Simulation summary

We ran DFT (r2SCAN) on the magnesium aluminum tantalum nitride Mg₂AlTaN₄ (Pmn2₁) and found that its mean polar LO phonon energy is 94 meV. When Al₃BC₃ (P6₃/mmc) is calculated with DFT (r2SCAN), the mean polar LO phonon energy is 73 meV. When Ba3Hf2ZrO9 (P-3m1) is calculated with DFT (r2SCAN), the mean polar LO phonon energy is 68 meV. When As₂Ca₂OSr₂ (I4/mmm) is calculated with r2SCAN+rVV10 and r2SCAN, the mean polar LO phonon energy is 31 meV. We ran DFT (r2SCAN) on wurtzite MgS and found that its mean polar LO phonon energy is 54 meV. When the indium sulfide In₄S₃ (Pnnm) is calculated with r2SCAN+rVV10 and r2SCAN, the mean polar LO phonon energy is 22 meV. We ran r2SCAN+rVV10 and r2SCAN on ClLaTe (P4/nmm) and found that its mean polar LO phonon energy is 23 meV. We ran DFT (r2SCAN) on the aluminum tungsten oxide Al₂WO₆ (P4₂/mnm) and found that its mean polar LO phonon energy is 95 meV.